Calculated properties

At the DFT-r2SCAN level, CsTaAs2O8 in C2/m, monoclinic (remark: doubtful: two programs disagree under PBEsol) shows a CBM effective mass of 1.02 m_e.
At the DFT-PBEsol level, Ga2Se2Te in I41md, tetragonal ((100) plane strained biaxially by +1%, remaining dimensions unchanged) (remark: doubtful) shows a CBM effective mass of 0.36 m_e.
According to r2SCAN+U, BaFe4O7 in P63/m, hexagonal has a CBM effective mass of 4.80 m_e.
According to r2SCAN+rVV10, C8H8Cl2O4S in P-1, triclinic has a CBM effective mass of 8.30 m_e.
According to r2SCAN+rVV10, AgAuAl2Te4 in I-42m, tetragonal has a CBM effective mass of 0.13 m_e.
At the r2SCAN+rVV10 level, Na3I2Br in I4/mmm, tetragonal shows a CBM effective mass of 0.31 m_e.
According to TASK, ScInO3 in R-3, rhombohedral has a CBM effective mass of 0.57 m_e.
According to DFT-PBEsol, Ra2YBiO6 in C2/m (remark: doubtful) has a CBM effective mass of 0.37 m_e.
According to DFT-r2SCAN, RbIF8 in P4/nmm has a CBM effective mass of 1.20 m_e.
According to r2SCAN+rVV10, Cs3TlIn2Br6 in C2/m, monoclinic has a CBM effective mass of 0.49 m_e.
According to DFT-r2SCAN, Bi14O16(SO2)(SO4)4 in C2, monoclinic has a CBM effective mass of 1.20 m_e.
According to optPBE-vdW, Sb2Te5 in Fdd2, orthorhombic (remark: doubtful: it relaxed to a cell whose proportions differ from the given one's by over 8%) has a CBM effective mass of 0.34 m_e.
At the r2SCAN+U level, K2LiCoF6 in Immm, orthorhombic shows a CBM effective mass of 17.00 m_e.
According to TPSS, HfTi2SiO8 in Pmmn, orthorhombic (remark: doubtful) has a CBM effective mass of 1.40 m_e.
According to DFT (LDA), MoW3S12 in P4, tetragonal has a CBM effective mass of 0.38 m_e.
According to DFT-PBEsol, BaSrScSbO6 in Cm, monoclinic has a CBM effective mass of 0.59 m_e.
At the mBEEF level, LuAlWO6 in P312, trigonal shows a CBM effective mass of 1.25 m_e.
At the r2SCAN+U level, α-sodium cobalt oxide shows a CBM effective mass of 1.30 m_e.
At the rVV10 level, Cd2MnICl5 in Cm, monoclinic shows a CBM effective mass of 0.46 m_e.
According to DFT-r2SCAN, Sr10N5Br4Cl in R-3m, rhombohedral has a CBM effective mass of 0.64 m_e.
At the PBEsol+D3(BJ) level, Al2SeSCl2 in Pm (remark: doubtful) shows a CBM effective mass of 0.36 m_e.
According to DFT-r2SCAN, HfSiO4 in I41/amd has a CBM effective mass of 2.40 m_e.
At the DFT-r2SCAN level, SrCa3Ge2 in Pmc21 shows a CBM effective mass of 0.26 m_e.
According to r2SCAN+rVV10, EuGeBr4 in C2, monoclinic has a CBM effective mass of 0.70 m_e.
At the DFT-r2SCAN level, KZnScS3 in Cmcm shows a CBM effective mass of 1.10 m_e.
According to DFT-r2SCAN, TiSi3O8 in P2/m, monoclinic (remark: doubtful) has a CBM effective mass of 1.20 m_e.
According to r2SCAN+D3(BJ), NaAlSbH in P63mc, hexagonal has a CBM effective mass of 0.28 m_e.
At the r2SCAN+rVV10 level, TlSnS3 in P-1, triclinic shows a CBM effective mass of 0.61 m_e.
According to vdW-DF2, KSeO4 in P-1 (+0.75% uniaxial strain along [100]) has a CBM effective mass of 1.16 m_e.
At the DFT-PBEsol level, Mg3Zn4Cd2Se9 in Cm, monoclinic shows a CBM effective mass of 0.11 m_e.
At the DFT-r2SCAN level, CsYSTe in R3m, rhombohedral shows a CBM effective mass of 0.49 m_e.
According to DFT-r2SCAN, Na4Al3Ge3O12Cl in P-43n has a CBM effective mass of 0.49 m_e.